DFT results

PET-OMAD-S (machine-learned potential) predicts that Pb2W2N5 (C2/m, no. 12) has a conventional cell volume of 291.6 Å³ and a number of formula units Z of 2.

SevenNet-l3i5 (machine-learned potential) predicts that HfZr2Pd4As4 (Pm, no. 6) has a unit cell volume of 203.8 Å³ and a number of atoms in the cell of 11.

r2SCAN gives Sr2ZnGe2O7 (P-42_1m, no. 113) a volume of the conventional unit cell (24 atoms) of 354.2 Å³.

PBEsol predicts that CaMnSi2O6 (R-3, no. 148) has a volume of the unit cell (hexagonal axes, Z = 3) of 373.4 Å³.

HSE06 gives Zn4SeSTe2 (I-4) a cell volume (16 atoms) of 399.8 Å³ and a volume per atom of 24.99 Å³.

r2SCAN+rVV10 gives C13H8F2N4S (C2/c, no. 15) a cell volume (112 atoms) of 1229 Å³.

r2SCAN+rVV10 predicts that Sr2CaPd3Bi4 (P-4m2, no. 115) has a volume of the conventional unit cell of 271.1 Å³ and a number of formula units Z of 1.

PBEsol predicts that ordered Nb3In0.5Ga0.5 (Pm-3, no. 200) has a unit cell volume of 139.7 Å³ and a number of atoms in the cell of 8.

r2SCAN+rVV10 predicts that AlN (Fm-3m) has a cell volume V (Z = 4) of 65.48 Å³.

r2SCAN gives TiAuAl (P6_3/mmc, no. 194) a unit cell volume of 98.22 Å³ and a number of formula units Z of 2.

PBE predicts that HgZnTe2 (R3m, no. 160) has a unit cell volume (hexagonal axes) of 395.2 Å³ and a number of formula units Z of 3.

PET-OMAD-S (machine-learned potential) gives Hg2GeTe4 (C2) a unit cell volume (14 atoms) of 442.7 Å³.

PET-OMat-S+D3(BJ) (machine-learned potential) gives Ga4AlP2As3 (R3m, no. 160) a unit cell volume (hexagonal axes) of 653.6 Å³, a number of formula units Z of 3 and a volume per atom of 21.79 Å³.

PBEsol predicts that SrMg2Au (Cmcm, no. 63) has a unit cell volume (16 atoms) of 406.5 Å³.

PBEsol predicts that HfV4C3 (P6_3/mmc, no. 194) has a unit cell volume (16 atoms) of 175.0 Å³.

PBEsol predicts that SrCaPb (Pnma, no. 62) has a volume of the conventional unit cell (12 atoms) of 416.1 Å³.

HSE06 predicts that TiSn2O4 (P4_2/mbc, no. 135) has a unit cell volume (28 atoms) of 431.2 Å³.

r2SCAN predicts that ScTiN2 (P63/mmc) has a volume of the conventional unit cell of 82.88 Å³ and a number of formula units Z of 2.

PBE predicts that monteponite (cadmium oxide) has a conventional cell volume of 109.4 Å³ and a number of atoms in the cell of 8.

PBEsol gives Li2TaNbO6 (R3, no. 146) a volume of the conventional unit cell (hexagonal axes) of 315.3 Å³ and a number of formula units Z of 3.

r2SCAN+rVV10 gives MnH2Te2 (C2/m) a cell volume (Z = 2) of 228.3 Å³.

PBEsol predicts that BaY2S3 (P-3m1, no. 164) has a cell volume V of 139.4 Å³ and a number of atoms in the cell of 6.

PBEsol predicts that HfSn2TiS8 (C2/m) has a conventional cell volume (24 atoms) of 527.9 Å³ and a volume per atom of 21.99 Å³.

PET-OMat-S (machine-learned potential) predicts that Cd2HgS2Te (Imm2) has a volume of the unit cell (12 atoms) of 353.8 Å³.